Computed values

DFT (PBEsol) run on LaSnO [P4/nmm, no. 129] finished: cell volume (6 atoms) = 136.0 Å³
HSEsol run on YPtSb [F4̄3m, no. 216] finished: cell volume = 275.9 Å³, number of formula units Z = 4
PET-OMAD-S (machine-learned potential) run on ordered In₀.₅Ga₀.₅Sb [P3m1, no. 156] finished: cell volume (4 atoms) = 126.2 Å³, volume per atom = 31.54 Å³
DFT (r2SCAN) run on TbPt₂In [Pnma, no. 62] finished: cell volume = 323.8 Å³, number of formula units Z = 4
PET-OMAD-S (machine-learned potential) run on ZrSnSe₄ [Imma, no. 74] finished: cell volume = 619.8 Å³, number of formula units Z = 4
DFT (PBEsol) run on Co2Pt2Fe [Imm2] finished: cell volume (10 atoms) = 126.6 Å³
DFT (PBEsol) run on Be₃ZnTe₄ [P4̄3m, no. 215] finished: cell volume (Z = 1) = 187.7 Å³
DFT (PBEsol) run on CdMnTe₂ [Cm, no. 8] finished: cell volume (Z = 2) = 253.7 Å³
r2SCAN+rVV10 run on NaCa₄TlN₂ [P6̄m2, no. 187] finished: cell volume = 198.3 Å³, number of atoms in the cell = 8, volume per atom = 24.79 Å³
hybrid DFT (HSE06) run on BiCuO₂ [R3̄m, no. 166] finished: cell volume (hexagonal axes) = 206.2 Å³, number of formula units Z = 3, volume per atom = 17.18 Å³
PET-MAD-S 1.6 (machine-learned potential) run on PbSn₄Se₅ [I4/mmm, no. 139] finished: cell volume (20 atoms) = 557.3 Å³
DFT (PBEsol) run on Ca₂BeGe₂O₇ [P4̄2₁m, no. 113] finished: cell volume = 293.0 Å³, number of atoms in the cell = 24